ErAuAl (space group Pnma), (001) surface, ending in Er over Au
functional: r²SCAN
shift of the outer Er atoms toward the vacuum, relative to the slab midplane: -0.20 Å

K2CuF4 (space group Cmce, orthorhombic), (100)-oriented surface, outermost layer F, subsurface K
functional: r²SCAN
shift of the outer F atoms toward the vacuum, relative to the slab midplane: -0.01 Å

Cs3Y2Br9 (space group R-3c, rhombohedral), (10-11)-oriented surface, outermost layer Br (out of CsBr2), subsurface Br, CsBr (out of CsBr2) and Y
functional: r²SCAN+rVV10
shift of the outer Br atoms toward the vacuum, relative to the slab midplane: -0.03 Å

α-MnBi, (0001)-oriented surface, outermost layer a half layer of Mn, subsurface Bi
functional: r²SCAN
shift of the outer Mn atoms toward the vacuum, relative to the slab midplane: -0.24 Å